Compound; Space group; Functional; Remark; Result
monolayer InSe on Ca2N; -; r2SCAN+rVV10 with HSE06 band edges; "the sheet didn't stay whole; this method failed a lab check: a barrier's change between two contacts, against spectra"; "electron barrier 0.348 eV; hole barrier 2.064 eV"
Mg2PbTe4Zn; Pmm2; r²SCAN; -; formation energy -0.71 eV per atom